{"compound": "C28H38Br2Cu2N2P2PtS2", "space_group": "P-1", "method": "r2SCAN+rVV10", "number of electrons in occupied 3d states per Cu atom": 9.7, "occupied Cu 3d band center relative to the valence band maximum [eV]": -1.37, "number of electrons in occupied 2p states per C atom": 3.0, "occupied C 2p band center relative to the valence band maximum [eV]": -5.46, "number of electrons in occupied 3p states per P atom": 2.4, "occupied P 3p band center relative to the valence band maximum [eV]": -4.48}